We ran PBE on GeSi3O8 (Cmmm) (-2.25% uniaxial strain along [010]) and found that its computed band gap is 3.77 eV.

When NiBeB (Pnma) is calculated with r2SCAN, the energy of formation is -0.15 eV/atom.

When LuHfHO3 (R3m) is calculated with HSE06, the computed least direct gap is 5.43 eV.

When LaCu2Si2 (I4/mmm) is calculated with r2SCAN, the product of λ and the phonons' mean square energy in r2SCAN is 187 meV² and the logarithmic mean energy of the phonons that couple in r2SCAN is 19.1 meV.